When CaHfSb2 (space group R-3m) is calculated with r²SCAN, harmonic, the ω_upper/ω_lower of the lowest phonon gap (r2SCAN, 1 if none) is 1, the zero-point energy E_ZP from r2SCAN phonons is 23.0 meV per atom and the entropy of lattice vibrations at 298 K at the r2SCAN level is 161.2 J/(mol K).
We ran r²SCAN, harmonic on Li5Pd4Pt (space group P-6m2) and found that its ω_upper/ω_lower of the lowest phonon gap (r2SCAN, 1 if none) is 1, its zero-point energy E_ZP from r2SCAN phonons is 43.3 meV per atom and its entropy of lattice vibrations at 298 K at the r2SCAN level is 281 J/(mol K).
When Sr2PF (space group Pmmn) is calculated with r²SCAN, harmonic, the ω_upper/ω_lower of the lowest phonon gap (r2SCAN, 1 if none) is 1, the zero-point energy E_ZP from r2SCAN phonons is 30.9 meV per atom and the entropy of lattice vibrations at 298 K at the r2SCAN level is 134.8 J/(mol K).
We ran r²SCAN, harmonic on L10 PdCd and found that its ω_upper/ω_lower of the lowest phonon gap (r2SCAN, 1 if none) is 1, its zero-point energy E_ZP from r2SCAN phonons is 22.1 meV per atom and its entropy of lattice vibrations at 298 K at the r2SCAN level is 81.4 J/(mol K).